Within r²SCAN, hexagonal LaAu4Zn6 (space group P-6m2, #187) (remark: metallic, and in good metals electrons carry most of the heat) is found to have a bulk modulus divided by modulus of rigidity of 5.26, a vl of 3.45 km s⁻¹, a shear wave velocity of 1.34 km s⁻¹, an average acoustic velocity of 1.52 km s⁻¹, a TD of 173 K and a minimum lattice thermal conductivity κ_min of 0.50 W/(m K).